Calculated properties

crystal, space group, theory, largest spin moment within a sphere [μB]
MgMnNi2C, P4/mmm, r²SCAN, 2.62
Sr6Co3ScO12, P1, r2SCAN+U, 2.95